Computed values

BaIrRhO6 (#149) (+1% [0001] uniaxial strain, lateral dimensions fixed) was studied in HISS+SOC (remark: doubtful), where its theoretical lowest direct bandgap equals 0.520 eV.
Within PET-MAD-S 1.6 (machine-learned potential), Y2Si2O7 (#227) (-1% [110] uniaxial strain) is found to have an energy difference ΔE with respect to the unstrained lattice of 1.136 meV atom⁻¹ and a uniaxial stress σ (positive in tension) of -3.675 GPa.